First-principles data

According to DFT-PBEsol, orthorhombic W2TaHfSi4 [Pmmm, orthorhombic] has a unit cell volume (8 atoms) of 121.4 Å³ and a volume per atom of 15.18 Å³.
At the DFT-r2SCAN level, hexagonal Mo2Cs3O6F3 [P6_3/mmc, hexagonal] shows a unit cell volume (28 atoms) of 544.6 Å³.
At the r2SCAN+rVV10 level, rhombohedral Cd2BaLi2Ge2 [R-3m, rhombohedral] shows a volume of the conventional unit cell (hexagonal axes) of 470.8 Å³ and a number of atoms in the cell of 21.
At the DFT-r2SCAN level, Pd2RhSb [F-43m] shows a volume of the unit cell of 253.6 Å³ and a number of formula units Z of 4.
According to r2SCAN+rVV10, rhombohedral ordered Hf0.5Ti0.5N [R-3m, rhombohedral] has a cell volume V (hexagonal axes, 12 atoms) of 126.4 Å³.
According to r2SCAN+SOC, monoclinic AlCdAuS3 [Cm, monoclinic] has a conventional cell volume (12 atoms) of 269.0 Å³.
At the DFT-PBE level, SmNi3Zn2 [P6/mmm] shows a cell volume of 90.90 Å³ and a number of formula units Z of 1.
At the r2SCAN+rVV10 level, monoclinic C4H8ClF2NO2 [P2_1/c, monoclinic] shows a unit cell volume of 645.1 Å³ and a number of formula units Z of 4.
According to DFT-r2SCAN, monoclinic V4Sc2Si3C3 [C2/c, monoclinic] has a unit cell volume of 591.4 Å³ and a number of atoms in the cell of 48.
At the DFT-PBEsol level, tetragonal GeSi2C3 [I-4m2, tetragonal] shows a volume of the conventional unit cell (Z = 2) of 130.1 Å³.
According to MACE-MPA-0 (machine-learned potential), hexagonal Hf2S [P6_3/mmc, hexagonal] has a conventional cell volume (Z = 2) of 117.6 Å³.
According to PET-MAD-S 1.6 (machine-learned potential), RbAuF6 [R-3m] has a volume of the unit cell (hexagonal axes) of 394.8 Å³ and a number of formula units Z of 3.
According to rev-vdW-DF2, tetragonal PtMoHf2 [P4/mmm, tetragonal] has a volume of the unit cell of 71.54 Å³, a number of formula units Z of 1 and a volume per atom of 17.88 Å³.
According to SevenNet-l3i5 (machine-learned potential), rhombohedral Ti2SiN [R3m, rhombohedral] has a conventional cell volume (hexagonal axes) of 150.1 Å³ and a number of formula units Z of 3.
At the DFT-r2SCAN level, orthorhombic PdNi3N [Cmmm, orthorhombic] shows a volume of the conventional unit cell (Z = 4) of 214.2 Å³.
At the DFT-PBEsol level, orthorhombic Ga5Cd3Mg [Fmm2, orthorhombic] shows a unit cell volume (36 atoms) of 689.5 Å³ and a volume per atom of 19.15 Å³.
At the MACE-MPA-0 (machine-learned potential) level, tetragonal BaK2SiSe4 [I-42m, tetragonal] shows a unit cell volume (16 atoms) of 551.4 Å³.
At the HSE06+D3(BJ) level, monoclinic ordered Hf0.75Zr0.25Se1.5Te0.5 [P2/m, monoclinic] shows a volume of the conventional unit cell (12 atoms) of 299.5 Å³.
At the DFT-HSE06 level, monoclinic HgCd2PbSe4 [C2, monoclinic] shows a cell volume V (Z = 2) of 507.1 Å³.
According to r2SCAN+rVV10, thorium brannerite (Ti2ThO6) has a cell volume V (Z = 2) of 230.0 Å³.
At the N12 level, hexagonal AlIrY [P-62m, hexagonal] shows a volume of the conventional unit cell of 167.7 Å³ and a number of atoms in the cell of 9.
According to DFT-PBEsol, monoclinic BiLaK2Se4 [P2/m, monoclinic] has a unit cell volume of 244.5 Å³ and a number of atoms in the cell of 8.
According to MACE-MPA-0 (machine-learned potential), cubic AlPtPdHf [F-43m, cubic] has a unit cell volume (Z = 4) of 265.9 Å³.
At the DFT-r2SCAN level, orthorhombic Rb7O3F [Cmcm, orthorhombic] shows a unit cell volume (Z = 4) of 1185 Å³.
According to r2SCAN+SOC, orthorhombic VTiHfN4 [Cmc2_1, orthorhombic] has a cell volume V (28 atoms) of 279.8 Å³.
According to PET-OMat-S (machine-learned potential), monoclinic RhRu [C2/m, monoclinic] has a conventional cell volume of 111.3 Å³ and a number of atoms in the cell of 8.
At the r2SCAN+rVV10 level, trigonal GaBiS3 [P-3m1, trigonal] shows a volume of the unit cell of 242.6 Å³, a number of atoms in the cell of 10 and a volume per atom of 24.26 Å³.
According to DFT-PBEsol, CuZnAlSe3 [Cm] has a conventional cell volume (12 atoms) of 259.7 Å³.
According to DFT-PBEsol, orthorhombic AuCs2Sb [Cmcm, orthorhombic] has a unit cell volume of 646.6 Å³, a number of formula units Z of 4 and a volume per atom of 40.41 Å³.
At the DFT-PBEsol level, monoclinic Al2P [C2/m, monoclinic] shows a cell volume V of 198.0 Å³ and a number of atoms in the cell of 12.
At the DFT-r2SCAN level, rhombohedral ordered Cd0.8Zn0.2Te [R3m, rhombohedral] shows a unit cell volume (hexagonal axes) of 1015 Å³ and a number of atoms in the cell of 30.
According to DFT-r2SCAN, orthorhombic AlZn3AsSe3 [C222_1, orthorhombic] has a volume of the conventional unit cell of 738.6 Å³ and a number of formula units Z of 4.